DFT results

[r²SCAN+rVV10] CaF2(110)/RbLaO2(10-14), coincidence cell 2: ideal work of separation (W_sep) = 0.941 J m-2, shortest nearest-neighbour distance across the interface = 2.34 Å, interface dipole = 0.906 eV